First-principles data

Ga₃InO₆ (Cm) was studied in DFT (PBE), where its conventional cell volume equals 247.4 Å³ and its number of formula units Z equals 2.